FeTaY (P4/nmm); DFT-r2SCAN; wavelength of the reflectance dip: 610 nm; reflectance at the dip minimum: 48 %